First-principles data

With PET-OMAD-S (machine-learned potential), we obtain for trigonal In2B4P3Sb3 (P3m1) a B0 of 87 GPa.